DFT results

Compound  Space group  Case  Theory  Remark  Result
amorphous Ge39Se53S8  -  -  r2SCAN+rVV10  a learned potential made the glass  harmonic heat capacity (100 K) 0.226 J/(g K); harmonic heat capacity (150 K) 0.275 J/(g K); harmonic heat capacity (200 K) 0.300 J/(g K); harmonic heat capacity (250 K) 0.314 J/(g K); harmonic heat capacity (300 K) 0.322 J/(g K); harmonic heat capacity (400 K) 0.331 J/(g K)
Ca3P4O13  C2/c  -  r2SCAN  -  mean electron effective mass 0.53 electron masses
GaIn2Mg7  P3m1  -  r2SCAN  -  reflectance (450 nm) 77 %; reflectance (550 nm) 74 %; reflectance (633 nm) 70 %; reflectance (650 nm) 68 %
Hf3SSe2Te3  P3m1  -1.5% biaxial strain in the (0001) plane  rVV10  -  volume 27.3 Å³ per atom
CuMg31O32  Pm-3m  -  r2SCAN  -  shear modulus 110 GPa; Young's modulus 269 GPa; Poisson ratio 0.23; density 3.71 g/cm³; hydrostatic bulk modulus 163 GPa; universal anisotropy index 0.85
Pm-3m Ti3AlC(100) on P21/m HfTe3(001)  -  -  r2SCAN+rVV10  -  work of separation 1.54 J/m²; shortest distance across 2.74 Å; contact potential -0.45 eV
Ta2Ni on InGaP2(001)  -  -  r2SCAN  -  interface energy 0.09 J/m²
AgCuSbS4  Imma  -  v2-sregTM  -  density of states within about 0.4 eV of the Fermi level 0.392 states/eV per atom
CdK2GeSe4  I-42m  (001) surface, t_film = 13.6 Å  PET-MAD-S 1.6 (machine-learned potential)  -  surface energy 0.73 J/m²
Cd5SSeTe3  R3m  ordered, space group R3m, 14% unlike pairs  Stillinger-Weber (force field)  -  volume 30.7 Å³ per atom
SrCa2PbTeSe3  Pm  -  r2SCAN  doubtful  hole mass (harmonic mean over directions) 1.004 m_e
W3Ni2Cs2O12  P213  -  r2SCAN  -  density 5.97 g/cm³; energy above competing phases 24 meV/atom; cohesive energy 5.73 eV/atom
TaIrGe  F-43m  -  r2SCAN  -  energy above hull 0.0 meV/atom; cohesive energy 7.02 eV/atom; density 13.82 g/cm³; formation energy with spin-orbit coupling -0.707 eV/atom
scheelite-type barium tungsten oxide  -  -  r2SCAN  -  mean on site force constant (Ba) 97 N/m; mean on site force constant (W) 1042 N/m; mean on site force constant (O) 260 N/m
CdAlPTe  R3m  -  RPA@r2SCAN  -  formation energy -0.50 eV per atom
Ga2Pt2ZrSr  P-3m1  -  r2SCAN  -  shear modulus 34.2 GPa; Young's modulus 91.3 GPa; Poisson ratio 0.33; density 9.40 g/cm³; hydrostatic bulk modulus 84.7 GPa; universal anisotropy index 0.63
SnCdLi2  F-43m  -  r2SCAN  -  plasma frequency 0.85 eV; rms Fermi velocity 3.82 ×10⁵ m/s; resistivity times mean free path 290 ×10⁻¹⁶ Ω m²
AgMg3La2  Pmm2  -  r2SCAN  -  shear modulus 20.7 GPa; Young's modulus 52.6 GPa; Poisson ratio 0.27; density 4.69 g/cm³; hydrostatic bulk modulus 36.9 GPa; universal anisotropy index 0.31
MoZnCsF6  Imma  -  r2SCAN+U  -  nearest neighbours (Zn–F) 1.96 Å; nearest neighbours (Mo–F) 2.05 Å; nearest neighbours (Cs–F) 3.12 Å
Bi3V16O32  P1  -  r2SCAN+U  -  formation energy -2.35 eV per atom
MnCo2Zn  P4/mmm  -  r2SCAN  -  largest spin moment within a sphere 2.93 μB
Ni3CuO4  I4/mcm  -  r2SCAN+U  -  theoretical least direct gap 1.46 eV
Mg3Mn3As4O16  P21/c  -  r2SCAN+U shifted to the HSE06 gap  -  refractive index at 589 nm (at 9° from a) 1.74; refractive index at 589 nm (along b) 1.77; refractive index at 589 nm (nearly perpendicular to the ab plane) 1.78
Na2HfSi2O7  P-1  O vacancy, site 2i at 0.32 0.78 0.04  DD-RSH-CAM  -  transition level above valence band (+2/0) 5.23 eV; transition level below conduction band (+2/0) 3.56 eV; transition level above valence band (0/-1) 7.92 eV; transition level below conduction band (0/-1) 0.88 eV